Computed values

- Ni5Al (Pmmn): HISS (remark: doubtful: it relaxed to a cell whose proportions differ from the given one's by over 8%) cell volume (12 atoms) 143.9 Å³, volume per atom 11.99 Å³